Calculated properties

α-cobalt iodide by r2SCAN+U+rVV10 → root-mean-square displacement of Co along one axis at 298 K 0.142 Å, root-mean-square displacement of I along one axis at 298 K 0.134 Å
Cd3ZnTe4 (space group I-42m, No. 121) by r2SCAN+rVV10 → root-mean-square displacement of Cd along one axis at 298 K 0.149 Å, root-mean-square displacement of Zn along one axis at 298 K 0.139 Å, root-mean-square displacement of Te along one axis at 298 K 0.125 Å
Ho3Mn3Ga2Si (space group P-62m, No. 189) by r2SCAN → root-mean-square displacement of Ho along one axis at 298 K 0.081 Å, root-mean-square displacement of Mn along one axis at 298 K 0.086 Å, root-mean-square displacement of Ga along one axis at 298 K 0.082 Å, root-mean-square displacement of Si along one axis at 298 K 0.091 Å
beta-zirconium nitride bromide by r2SCAN+rVV10 → root-mean-square displacement of Zr along one axis at 298 K 0.067 Å, root-mean-square displacement of N along one axis at 298 K 0.075 Å, root-mean-square displacement of Br along one axis at 298 K 0.089 Å
MgZn2CrN4 (space group Pmn2_1, No. 31) by r2SCAN → root-mean-square displacement of Mg along one axis at 298 K 0.081 Å, root-mean-square displacement of Zn along one axis at 298 K 0.078 Å, root-mean-square displacement of Cr along one axis at 298 K 0.057 Å, root-mean-square displacement of N along one axis at 298 K 0.074 Å
CaFeSn(PO4)3 (space group R3c) by r2SCAN+U → root-mean-square displacement of Ca along one axis at 298 K 0.104 Å, root-mean-square displacement of Fe along one axis at 298 K 0.072 Å, root-mean-square displacement of Sn along one axis at 298 K 0.065 Å, root-mean-square displacement of P along one axis at 298 K 0.067 Å, root-mean-square displacement of O along one axis at 298 K 0.110 Å
SnSiF6 (space group C2/c) by r2SCAN → root-mean-square displacement of Sn along one axis at 298 K 0.121 Å, root-mean-square displacement of Si along one axis at 298 K 0.098 Å, root-mean-square displacement of F along one axis at 298 K 0.134 Å
MgSi2B12 (space group Pnma, No. 62) by r2SCAN → root-mean-square displacement of Mg along one axis at 298 K 0.091 Å, root-mean-square displacement of Si along one axis at 298 K 0.054 Å, root-mean-square displacement of B along one axis at 298 K 0.060 Å
HfRh (space group Pm-3m, No. 221) by r2SCAN → root-mean-square displacement of Hf along one axis at 298 K 0.079 Å, root-mean-square displacement of Rh along one axis at 298 K 0.125 Å
Ga4TiO8 (space group C2/m) by r2SCAN → root-mean-square displacement of Ga along one axis at 298 K 0.063 Å, root-mean-square displacement of Ti along one axis at 298 K 0.076 Å, root-mean-square displacement of O along one axis at 298 K 0.074 Å
NaYP2O7 (sodium yttrium pyrophosphate) (space group P2_1, No. 4) by r2SCAN → root-mean-square displacement of Na along one axis at 298 K 0.136 Å, root-mean-square displacement of Y along one axis at 298 K 0.091 Å, root-mean-square displacement of P along one axis at 298 K 0.089 Å, root-mean-square displacement of O along one axis at 298 K 0.122 Å